Calculated properties

## Ta3Co4Al (P4/mmm)
DFT (r2SCAN) results
density: 12.62 g/cm³
mean distance to the nearest neighbour: 2.551 Å
lattice constant a: 3.962 Å
lattice constant c: 6.754 Å
mean distance from the Ta site to its 8 nearest neighbours: 2.643 Å

## Sn2Pb2SSe2Te (Pmm2)
DFT (LDA) results
lowest optical phonon at the zone centre (negative if imaginary): -26.45 cm⁻¹

## Zr2Ti3Ni2 (C2/m)
DFT (r2SCAN) results
colour CIELAB (L*): 77
colour CIELAB (a*): 3
colour CIELAB (b*): -1
colour CIELAB (C*): 3

## Hf5Mn4Fe (P4/mmm)
DFT-PBEsol results
volume: 15 Å³ per atom

## rhodium (Rh), dilute limit of Al doping
DFT (r2SCAN) results
remark: it replaces Rh
heat of solution from its element: -2.01 eV
heat of solution at saturation: 0.32 eV
change of volume: -0.3 Å³ per solute atom
strongest binding with a neighbouring vacancy: -0.11 eV

## BaTaVO6 (P3)
DFT (r2SCAN) results
mean Bader charge (Ba): 1.71 e
mean Bader charge (Ta): 2.94 e
mean Bader charge (V): 2.35 e
mean Bader charge (O): -1.17 e

## BaSrCu2O4(100) slab (Amm2), BaCuO2-terminated, with SrCuO2 beneath, from the bulk band edges
DFT (r2SCAN) results
surface ionization energy: 3.4 eV

## PdGaBr6 (P-1)
DFT-PBEsol results
energy of formation: -0.6 eV per atom

## CsMgVCl6 (C2)
r2SCAN+U+rVV10 results
magnetisation: 0.086 T

## La3MnS6 (Cmc21), at 300 K
r2SCAN+rVV10 results
lattice thermal conductivity (a): 1.7 W/(m K)
lattice thermal conductivity (b): 1.6 W/(m K)
lattice thermal conductivity (c): 1.9 W/(m K)

## NiPdPt4 (P4/mmm)
DFT (r2SCAN) results
mean interband ε2 from 800 to 2500 nm: 54

## BaCdInBi2 (R-3m)
DFT (r2SCAN) results
shear modulus: 16 GPa
Young's modulus: 42 GPa